According to r2SCAN+rVV10, BaPdAs [I41md] has an energy above the ground-state hull of 14 meV per atom, a cohesive energy of the solid of 4.30 eV/atom, a DOS at E_F of 0.54 per eV per atom, an unenhanced Sommerfeld coefficient γ of 3.81 mJ/(mol K²) and a calculated density of 6.95 g/cm³.

At the DFT (r2SCAN) level, orthorhombic BaCu₂O₃ [Cmmm, no. 65] shows a C_v(50 K) of 27.6 J/(mol K), a C_v(100 K) of 66.6 J/(mol K), a C_v(200 K) of 108.0 J/(mol K), a C_v(298 K) of 126.0 J/(mol K), a C_v(600 K) of 142.8 J/(mol K) and a C_v(1000 K) of 147.0 J/(mol K).

According to DFT (r2SCAN), hexagonal Hf₂NbB₆ [P6/mmm, no. 191] has an energy above the ground-state hull of 5 meV per atom, a cohesive energy of the solid of 7.22 eV/atom, a DOS at E_F of 0.20 per eV per atom, an unenhanced Sommerfeld coefficient γ of 4.32 mJ/(mol K²), a calculated density of 9.84 g/cm³ and an energy of formation including the spin-orbit interaction of -0.961 eV/atom.

At the DFT (r2SCAN) level, HfNbFe2 [Fm-3m] shows an energy above the ground-state hull of 161 meV per atom, a cohesive energy of the solid of 5.56 eV/atom, a DOS at E_F of 0.65 per eV per atom, an unenhanced Sommerfeld coefficient γ of 6.12 mJ/(mol K²), a calculated density of 10.58 g/cm³ and an energy of formation including the spin-orbit interaction of -0.040 eV/atom.